| Formula | Space group | Method | Cell volume (Z = 2) [Å³] |
|---|---|---|---|
| KLaGeS4 | P21 | r2SCAN+rVV10 | 366.7 |